| formula | symmetry | method | Fermi-surface rms average of v_F [×10⁵ m/s] | max. plasma freq. [eV] |
|---|---|---|---|---|
| monoclinic CS2Y6 | C2/m | r2SCAN+rVV10 | 2.38 | 2.26 |